Pb2Sn2HgTe5 (space group Cm) by SevenNet-l3i5 (machine-learned potential) => unit cell volume (Z = 2) 680.7 Å³
Mn3FeCo4Bi2 (space group I4/mmm) by DFT (r2SCAN) => cell volume V (Z = 2) 310.0 Å³
HfNiGe2Si2 (space group F222) by DFT (PBE) => volume of the conventional unit cell 378.3 Å³, number of formula units Z 4
PdCo2 (space group P-6m2) by MACE-MPA-0 (machine-learned potential) => unit cell volume (12 atoms) 151.4 Å³
Zr21S8 (space group I4/m) by DFT (r2SCAN) => conventional cell volume (58 atoms) 1148 Å³
Cu2GeS2Te (space group Imm2) by PET-OMat-S (machine-learned potential) => volume of the conventional unit cell 255.9 Å³, number of formula units Z 2
Ag6Ga5 (space group C2/m) by DFT (r2SCAN) => cell volume V 386.5 Å³, number of atoms in the cell 22
hcp Cd by PET-OMAD-S (machine-learned potential) => cell volume 41.93 Å³, number of atoms in the cell 2, volume per atom 20.96 Å³